| Crystal | Symmetry | Functional | Remark | Result |
|---|---|---|---|---|
| GdLu3O6 | Pm | Boltzmann equation in r2SCAN | without scattering by spins | ratio of the best direction's lattice thermal conductivity to the worst's at 300 K by the Boltzmann equation in r2SCAN 1.41; lattice thermal conductivity in r2SCAN at 300 K in the worst direction 4.40 W/(m K); mean lattice thermal conductivity at 300 K by the Boltzmann equation in r2SCAN 5.01 W/(m K) |
| Gd3As2Te | P-3m1 | Boltzmann equation in r2SCAN | without scattering by electrons or spins; metallic, and in good metals electrons carry most of the heat; the lattice part leaves out scattering by electrons, so may be too high | ratio of the best direction's lattice thermal conductivity to the worst's at 300 K by the Boltzmann equation in r2SCAN 1.07; lattice thermal conductivity in its worst direction at 300 K by the Boltzmann equation in r2SCAN 11.15 W/(m K); mean lattice thermal conductivity in r2SCAN at 300 K 11.7 W/(m K) |
| MnPdO4 | P21/c | Boltzmann equation in r2SCAN | without scattering by spins | ratio of the best direction's lattice thermal conductivity to the worst's at 300 K by the Boltzmann equation in r2SCAN 1.60; lattice thermal conductivity in its worst direction at 300 K by the Boltzmann equation in r2SCAN 25.32 W/(m K); mean lattice thermal conductivity in r2SCAN at 300 K 32.2 W/(m K) |
| Cu2HgGeTe2Se2 | C2 | Boltzmann equation in r2SCAN+rVV10 | without scattering by electrons | ratio of the best direction's lattice thermal conductivity to the worst's at 300 K by the Boltzmann equation in r2SCAN 1.27; lattice thermal conductivity in its worst direction at 300 K by the Boltzmann equation in r2SCAN 1.54 W/(m K); mean lattice thermal conductivity at 300 K by the Boltzmann equation in r2SCAN 1.81 W/(m K) |